DFT results

formula	space group	method	volume of the conventional unit cell (Z = 4) [Å³]
AuSbAs	P213	PBEsol	266.8